crystal & space group & theory & magnetic moment [μB/atom] \\
\hline
Sn$_{4}$Sr$_{3}$BaO$_{12}$ & Pm & HSE & 0.00 \\
OsTl$_{2}$Br$_{6}$ & I4/mmm & r2SCAN+rVV10 & 0.00 \\
CrCoSbO$_{6}$ & P4$_{2}$nm & r2SCAN+U & 0.00 \\
Cs3KGe11Si12 & Pm-3n & r2SCAN+rVV10 & 0.00 \\